Calculated properties

Task: estimate the DFT (r2SCAN) result for CuAu-ordered GaAlN2 [P-4m2].
Answer: cell volume 43.64 Å³ and number of formula units Z 1

Q: What does DFT (r2SCAN) give for the Hf-Pt-Al compound Hf3Pt12Al [P4/mmm]?
A: The cell volume is 252.0 Å³ and the number of atoms in the cell is 16.

Task: estimate the rev-vdW-DF2 result for h-boron nitride.
Answer: cell volume 35.77 Å³ and number of atoms in the cell 4

Task: estimate the DFT (r2SCAN) result for the Sc-Ru-Ga compound Sc4RuGa3 [Pmm2].
Answer: cell volume 151.8 Å³ and number of atoms in the cell 8

Q: What does DFT (r2SCAN) give for Cd5Se2Te3 [R3m]?
A: The cell volume (hexagonal axes) is 978.1 Å³, the number of formula units Z is 3 and the volume per atom is 32.60 Å³.

Task: estimate the DFT (r2SCAN) result for LuBr3 [P63/m].
Answer: cell volume (Z = 2) 278.7 Å³

Q: What does DFT (PBEsol) give for the Ti-Ta-Al compound TiTaAl2 [Amm2]?
A: The cell volume is 385.8 Å³, the number of atoms in the cell is 24 and the volume per atom is 16.07 Å³.

Q: What does DFT (r2SCAN) give for CsInS2 (cesium indium sulfide) [I-4m2]?
A: The cell volume is 237.1 Å³ and the number of formula units Z is 2.

Q: What does DFT (r2SCAN) give for Hg2Al3GaTe8 (mercury aluminum gallium telluride) [C2]?
A: The cell volume is 922.3 Å³ and the number of formula units Z is 2.

Q: What does DFT-LDA give for KMo3Te3 (potassium molybdenum telluride) [P63/m]?
A: The cell volume (Z = 2) is 346.3 Å³ and the volume per atom is 24.74 Å³.

Task: estimate the BEEF-vdW result for NaAgTiF6 (sodium silver titanium fluoride) [P312].
Answer: cell volume (Z = 1) 141.8 Å³

Q: What does DFT (r2SCAN) give for YMg2Au2 [P21/m]?
A: The cell volume is 210.2 Å³ and the number of atoms in the cell is 10.

Q: What does TM give for Al4GaN2Sb3 [I-4m2]?
A: The cell volume is 382.7 Å³, the number of formula units Z is 2 and the volume per atom is 19.13 Å³.

Task: estimate the DFT (PBEsol) result for Al2NbB4 [Immm].
Answer: cell volume (Z = 2) 133.2 Å³

Task: estimate the revPBE0 result for Sr2GeO4 (strontium orthogermanate) [P21/m].
Answer: cell volume 228.7 Å³, number of atoms in the cell 14 and volume per atom 16.33 Å³

Task: estimate the MACE-MPA-0 (machine-learned potential) result for the Ti-V-Mo-Co compound Ti3V3MoCo [R-3].
Answer: cell volume (hexagonal axes, 48 atoms) 682.3 Å³

Q: What does PET-OMAD-S (machine-learned potential) give for wurtzite cuprous chloride [P63mc]?
A: The cell volume is 73.86 Å³ and the number of formula units Z is 2.

Task: estimate the r2SCAN+rVV10 result for Cl2F2Rb2Sn [Pnma].
Answer: cell volume (28 atoms) 752.9 Å³

Task: estimate the WC result for the Ba-Sr-Ca compound Ba2SrCa [P4mm].
Answer: cell volume 195.4 Å³ and number of formula units Z 1

Task: estimate the SOGGA result for the Ta-Nb-Au-In compound TaNb2Au6In3 [Cmmm].
Answer: cell volume 427.9 Å³, number of formula units Z 2 and volume per atom 17.83 Å³

Task: estimate the DFT (r2SCAN) result for hexagonal lanthanum(III) hydroxide.
Answer: cell volume (Z = 2) 142.8 Å³ and volume per atom 10.20 Å³

Task: estimate the DFT (r2SCAN) result for LiMgAlF6 (lithium magnesium aluminum fluoride) [P-31c].
Answer: cell volume (Z = 2) 175.9 Å³

Task: estimate the optB86b-vdW result for F35Li6Nb5OW [P1].
Answer: cell volume (Z = 1) 587.0 Å³

Task: estimate the DFT (r2SCAN) result for the Au-Pd-In compound AuPd4In3 [P-6m2].
Answer: cell volume (8 atoms) 149.5 Å³